[r2SCAN+rVV10 with HSE06 band edges] Zn2SnSe4 (I-4), zinc-on-tin antisite defect (remark: further charges may be stable): zero-phonon transition energy for electron capture by the q = -1 defect = 0.84 eV, Franck-Condon shift dFC for capture of an electron by a center of charge -1 = 0.34 eV, mean phonon energy Eph for capture of an electron by the -1 charge state = 17 meV, lower bound on the Huang–Rhys factor S for electron capture in charge state -1 = 20.4, classical barrier for nonradiative electron capture in the -1 charge state = 0.18 eV, emission peak energy for radiative electron capture in charge state -1 = 0.50 eV
[r2SCAN with HSE06 band edges] CdGeAsP (Cc), Ni on Ge's site: ZPL position for hole capture by a center of charge -2 = 0.79 eV, structural relaxation energy after a defect of charge -2 captures a hole = 0.14 eV, average phonon energy ⟨ħω⟩ for hole trapping at a defect of charge -2 = 22 meV, lower bound on the electron–phonon coupling strength (Huang–Rhys S) for hole capture at defect charge -2 = 6.3, ΔEb (classical, nonradiative hole capture, q = -2) = 0.77 eV, vertical emission energy for radiative hole capture by the -2 state = 0.65 eV
[r2SCAN] Mg2Rh5AlB2 (P4/mbm): interband contribution to ε2 at 0.5 eV = 63, interband contribution to ε2 at 0.75 eV = 48, interband contribution to ε2 at 1 eV = 27, interband contribution to ε2 at 1.25 eV = 16, interband contribution to ε2 at 1.5 eV = 14, interband contribution to ε2 at 2 eV = 15
[HISS+SOC] Pb2SnSeTe2 (P3m1), (11-20) surface, 4.4 Å slab: E_vac − E_CBM = 3.75 eV
[r2SCAN shifted to the HSE06 gap+SOC] NaPaN2 (R-3m): refractive index in the long-wavelength limit = 2.39, ε∞ = 5.73, index of refraction at 589 nm = 2.51, double refraction at long wavelengths = 0.396, optical anisotropy Δn (589 nm) = 0.451, Vd = 16
[r2SCAN shifted to the HSE06 gap] CmHSe (P-6m2): computed E_onset − Eg = 0.69 eV, photon energy at which the direct absorption coefficient reaches 10 μm⁻¹ = 3.49 eV, direct absorption coefficient at 589 nm = 0.00 per μm, ideal solar cell efficiency for a 0.5 μm thick absorber with direct absorption only = 4.0 %
[r2SCAN+rVV10] Cu2TiS3 (Pmmn), spin-restricted: density ρ = 3.97 g/cm3, atomization energy per atom = 4.60 eV per atom
[r2SCAN] Pt4Ag2Au5 (P-1): N(EF) with SOC = 0.42 per eV per atom
[r2SCAN] YMg2Al5 (I4/mmm): real permittivity ε′ at 633 nm = -9.3, ε2 at 633 nm = 32
[r2SCAN+rVV10] Tl2PaPuS4 (P2/m): computed electronic band gap = 0.00 eV
[r2SCAN+SOC] Rb3La2YO6 (C2/m): valence-band spin-splitting energy = 0.00 meV, VB spin-splitting coefficient α = 0.00 eV Å, spin splitting of the conduction band = 0.00 meV, linear spin-splitting coefficient of the conduction band = 0.00 eV Å
[r2SCAN] Ti5CrFe4 (P4/mmm): interband contribution to ε2 at 3 eV = 31, interband contribution to ε2 at 5 eV = 10